| Compound | Space group | System | Theory | Remark | Result |
|---|---|---|---|---|---|
| Zr2Ni3 | #43 | - | r2SCAN meta-GGA | - | net spin moment 0.00 μB per atom |
| platinum disulphide | #166 | - | r2SCAN+rVV10 and r2SCAN | - | Froehlich coupling parameter of the electron polaron 0.089; electron-polaron binding energy E_b 3.6 meV; conduction-band polaron mass 0.42 m_0; hole Fröhlich coupling constant 0.158; hole-polaron binding energy E_b 6.5 meV; polaron mass for holes 1.2 m_0 |
| Sr3Ga3SbSi2O14 | P321 | Al on Si's site | r2SCAN with HSE06 band edges | - | unpaired electron count at charge +1 0.00; unpaired electron count at charge 0 1; unpaired electron count at charge -1 0.00 |
| Ti3PS3 | #214 | - | r2SCAN meta-GGA | - | unscreened Drude plasma frequency ħω_p 0.97 eV; position of the lowest plasmon resonance 20.81 eV; solar energy absorption of an opaque layer 52 %; visible light transmittance of a 10 nm film 41 %; mean imaginary part of the interband dielectric function from 800 to 2500 nm 33 |
| Ba2ZnSnTe5 | #36 | - | HSE06 hybrid DFT | - | calculated E_gap with SO coupling 0.00 eV |
| V2CrFe | Fm-3m | - | r2SCAN meta-GGA | - | ΔH_f -0.06 eV atom⁻¹ |
| AlxMn1−xB2 (x = 0.75) | #191 | substitutionally disordered alloy | r2SCAN meta-GGA | - | mean atomic volume 8.4 Å^3/atom |
| amorphous zirconia with a crystalline molybdenum overlayer, interfacial oxygen 4.5 nm⁻² | - | - | r2SCAN with HSE06 band edges | a learned potential made the glass; doubtful | Schottky barrier Φ_p 3.662 eV |
| Mg5HfPt6 | #65 | - | r2SCAN meta-GGA | - | unscreened Drude plasma frequency ħω_p 5.44 eV; lowest principal unscreened plasma frequency 3.77 eV; position of the lowest plasmon resonance 16.00 eV; LSPR quality factor −ε′/ε″ (λ = 633 nm) 0.57; solar energy absorption of an opaque layer 33 %; visible light transmittance of a 10 nm film 27 % |
| Ti2Ni3Zn | #164 | (10-10) facet, spin polarization neglected | DFT (PBEsol) | - | work function Φ 4.29 eV |
| MoZn2Al | #123 | - | OFR2 | - | mean atomic volume 14.1 Å^3/atom |
| SrPdSn3 | #107 | - | r2SCAN meta-GGA | - | Fermi velocity v_F (rms) 0.79 ×10⁶ m/s; ω_log 9.3 meV; ħω̄_2 12 meV; λ⟨(ħω)²⟩ 61 meV²; phonon energy at which the cumulative electron-phonon coupling λ(ω) reaches half its total 9.5 meV; phonon cutoff energy 24 meV |